Simulation summary

CoB<sub>2</sub>O<sub>4</sub> in Pc, monoclinic
functional: r2SCAN+U
cell volume (Z = 2): 118.4 Å³

SnSi<sub>3</sub>C<sub>4</sub> in P3m1, trigonal
functional: PET-OMat-S (machine-learned potential)
cell volume: 95.22 Å³
number of atoms in the cell: 8

Ni2Ta4S7O5 in Amm2
functional: r2SCAN
cell volume (36 atoms): 669.6 Å³
volume per atom: 18.60 Å³

Sc<sub>3</sub>RhNi<sub>2</sub> in P4/mmm, tetragonal
functional: PET-OMat-S (machine-learned potential)
cell volume (6 atoms): 97.35 Å³

CaAuZn<sub>3</sub> in I4mm, tetragonal
functional: PBEsol
cell volume (Z = 2): 188.3 Å³
volume per atom: 18.83 Å³

GaIn<sub>3</sub>Sb<sub>3</sub>As in Pm, monoclinic
functional: PBEsol
cell volume (8 atoms): 251.9 Å³

SrLiBi in I41md
functional: HISS
cell volume (Z = 4): 364.3 Å³
volume per atom: 30.36 Å³

Te<sub>3</sub>SeO<sub>8</sub> in Pm, monoclinic
functional: HSE06+D3(BJ)
cell volume (Z = 1): 176.8 Å³

ZnCdTiSnO<sub>6</sub> in R3, rhombohedral
functional: MACE-MPA-0 (machine-learned potential)
cell volume (hexagonal axes): 380.2 Å³
number of formula units Z: 3

hexagonal delafossite CuScO<sub>2</sub>
functional: PBEsol
cell volume: 100.2 Å³
number of atoms in the cell: 8

RhAuCu<sub>4</sub> in F-43m, cubic
functional: PET-MAD-S 1.6 (machine-learned potential)
cell volume: 307.6 Å³
number of atoms in the cell: 24

CsTl4InAl4Ge5O20 in P-4
functional: HSE06
cell volume: 1346 Å³
number of formula units Z: 2

Sc<sub>4</sub>AsP<sub>3</sub> in Cmmm, orthorhombic
functional: r2SCAN
cell volume (16 atoms): 307.7 Å³

Tl2CSe2S in Cc
functional: PET-OMat-S (machine-learned potential)
remark: doubtful: it relaxed to a cell whose proportions differ from the given one's by over 8%
cell volume (24 atoms): 729.9 Å³
volume per atom: 30.41 Å³

ScVCl<sub>6</sub> in P-31m, trigonal
functional: PBE+D3(BJ)
cell volume (8 atoms): 201.0 Å³

Sc<sub>3</sub>Co<sub>4</sub>Pd<sub>2</sub>In<sub>2</sub>Sn in Immm, orthorhombic
functional: r2SCAN
cell volume (24 atoms): 386.6 Å³

SrPd<sub>2</sub>Ge<sub>2</sub> in I4/mmm, tetragonal
functional: PET-OMAD-S (machine-learned potential)
cell volume: 193.9 Å³
number of formula units Z: 2
volume per atom: 19.39 Å³

Mn<sub>16</sub>PdCr<sub>7</sub>O<sub>32</sub> in P-1, triclinic
functional: HSE06
cell volume: 609.8 Å³
number of atoms in the cell: 56

Pt<sub>2</sub>CuIn in Pmmm, orthorhombic
functional: PET-OMat-S (machine-learned potential)
cell volume: 63.38 Å³
number of formula units Z: 1

FeSO4 in Pnma
functional: LDA
cell volume (Z = 4): 262.6 Å³

CoIn<sub>3</sub>Sb<sub>3</sub> in Fmm2, orthorhombic
functional: PBEsol
cell volume: 640.8 Å³
number of atoms in the cell: 28

In3GaAs4 in R3m
functional: WC
cell volume (hexagonal axes): 657.2 Å³
number of formula units Z: 3

Ta2AlC MAX phase in P63/mmc
functional: revPBE+D3
cell volume: 111.2 Å³
number of formula units Z: 2
volume per atom: 13.90 Å³

Ca<sub>3</sub>In<sub>2</sub>Sn<sub>3</sub> in Cmcm, orthorhombic
functional: r2SCAN
cell volume (32 atoms): 916.8 Å³